First-principles data

LiCuFe2Te4 in I-42m by DFT-r2SCAN => volume of the conventional unit cell (Z = 2) 430.7 Å³
Ni2Ge in P63/mmc by AM05 => volume of the conventional unit cell 68.39 Å³, number of formula units Z 2, volume per atom 11.40 Å³